Simulation summary

Within HSE06 hybrid DFT, Cd$_{2}$Ge$_{2}$AsP$_{3}$ in C2 is found to have a shortest distance from As to its first shell of neighbours of 2.429 Å and a longest distance from As to its first shell of neighbours of 2.642 Å.